NaI$_2$F (P$\bar{6}$m2)
functional: r²SCAN
volume of the conventional unit cell (Z = 1): 122.4 Å³

Cu$_2$ZnMn$_3$O$_8$ (P4$_3$32)
functional: r²SCAN+rVV10
cell volume: 560.6 Å³
number of atoms in the cell: 56